DFT results

Calculations on Nb3MoN2 (P3m1) with PET-MAD-S 1.6 (machine-learned potential) (remark: without LO-TO splitting) yield an ω<sub>max</sub>(Γ) of 513 1/cm.
Calculations on trigonal Rb<sub>6</sub>OTe<sub>2</sub> (P-3m1) with DFT-r2SCAN yield a static dielectric constant κ of 9.